According to r2SCAN, Na5WO4N [Cmc2_1, #36] has a unit cell volume (44 atoms) of 596.2 Å³.
According to PET-MAD-S 1.6 (machine-learned potential), Heusler LuCu2In [Fm-3m] has a unit cell volume of 273.4 Å³, a number of formula units Z of 4 and a volume per atom of 17.09 Å³.
According to r2SCAN, calcium beryllium phosphide (CaBe2P2) [P-3m1, #164] has a unit cell volume (5 atoms) of 80.05 Å³.
According to PBE, yttrium aluminum nitride (YAlN2) [P4/mmm, #123] has a unit cell volume (4 atoms) of 49.00 Å³.
At the r2SCAN+rVV10 level, Ta2BSe2 [P-3m1] shows a unit cell volume (5 atoms) of 89.85 Å³.
At the PBEsol level, ZrTa5Ir2 intermetallic [P-4m2, #115] shows a unit cell volume (8 atoms) of 136.6 Å³ and a volume per atom of 17.07 Å³.
At the PBE level, zirconium iridium boride (ZrIr3B4) [P6_3/m, #176] shows a unit cell volume of 177.4 Å³ and a number of formula units Z of 2.
According to LDA, potassium indium selenide (KInSe2) [I4/mcm, #140] has a unit cell volume of 417.2 Å³, a number of formula units Z of 4 and a volume per atom of 26.08 Å³.
According to PBE, zirconium platinum palladium germanide (ZrPtPd2Ge2) [P2/m, #10] has a unit cell volume (Z = 2) of 201.1 Å³ and a volume per atom of 16.75 Å³.
At the r2SCAN+SOC level, BeMgSn2As4 [I-42m] shows a unit cell volume (Z = 2) of 395.6 Å³ and a volume per atom of 24.72 Å³.
According to r2SCAN+rVV10, KNb5Te8 [C2/m] has a unit cell volume of 715.4 Å³ and a number of atoms in the cell of 28.
According to MS2, Heusler Ru2TiSn [Fm-3m, #225] has a unit cell volume of 241.0 Å³, a number of atoms in the cell of 16 and a volume per atom of 15.06 Å³.
At the PET-OMAD-S (machine-learned potential) level, LaScPb [I4/mmm] shows a unit cell volume of 350.3 Å³ and a number of formula units Z of 4.
At the r2SCAN+U level, Na3Ag4Fe2Cr3O16 [Cm, #8] shows a unit cell volume (Z = 2) of 698.3 Å³ and a volume per atom of 12.47 Å³.
According to PBEsol, BaScMg [Imma] has a unit cell volume (Z = 4) of 393.7 Å³.
At the HSE06 level, CsRbHgGeSe4 [I222, #23] shows a unit cell volume (16 atoms) of 517.7 Å³.